Computed values

| crystal | symmetry | case | method | result | experimental value |
|---|---|---|---|---|---|
| SrCaPdGa | Amm2 | - | r²SCAN | reflectance at 450 nm 57 %; reflectance at 550 nm 61 %; reflectance at 633 nm 56 %; reflectance at 650 nm 58 % | - |
| Mn4GeC2As | P-6m2 | - | LDA | V/N 10.3 Å^3/atom | - |
| La2O2(SO4) | C2/c | - | r²SCAN | electron DOS effective mass 1.8 mₑ; Nc at 300 K 6.1e+19 cm⁻³; energy separation between the two lowest conduction bands 0.08 eV; hole effective mass 3.2 mₑ; valence-band density-of-states effective mass 12 mₑ; effective density of states for holes at T = 300 K 1e+21 cm⁻³ | - |
| MgTe | F-43m | +6.75% shear strain between [001] and [110] | GGA-PBEsol | total energy per atom referenced to zero strain 7.806 meV atom⁻¹; shear stress 1.114 GPa | - |
| MnLiGe | P6₃/mmc | - | r²SCAN | largest atomic magnetic moment 3.87 μB; μ0M 1.00 T; magnitude of the spin polarisation P at the Fermi energy 21 %; energy by which FM order is favored over the best competing order 62.3 meV per magnetic atom | - |
| TiVCu | P4/nmm | (100) surface | r²SCAN | work function φ 3.70 eV | - |
| calcium peroxide | Cmcm | - | HSE06+BSE | binding energy of the lowest zero-momentum exciton 2.717 eV | - |
| AsP₅ | Cm | - | HSE | electronic part of the relative permittivity (εel) 10.6; refractive index (RI) 3.26; birefringence magnitude 0.683; reflectivity below the band gap 0.281; electronic polarizability 22.6 Å³ per formula unit | - |
| Hg₇S₅Te₂ | R3m | - | GGA-PBEsol | arithmetic mean of the Voigt and Reuss shear moduli 13.79 GPa; E_VRH 38.04 GPa; C11 75.81 GPa; C12 41.91 GPa; C13 37.70 GPa; C33 85.74 GPa | - |
| cubic Laves phase Cr₂Zr | - | - | r²SCAN | a-axis length 7.109 Å; density ρ 7.219 g cm⁻³; mean nearest-neighbor separation 2.658 Å; mean bond length at the Zr site for 16-fold coordination 2.980 Å | a = 7.205 Å (C15); Cr2Zr (phase not stated): density = 6.8 g/cm³ |
| InKC₂O₆ | R3̄ | - | LDA | harmonic mean of the directional hole effective masses 2.901 mₑ | - |
| Pd₂GdO₄ | I4₁/a | - | r²SCAN | site-averaged Gd spin moment (incl. induced contributions) 6.93 μB | - |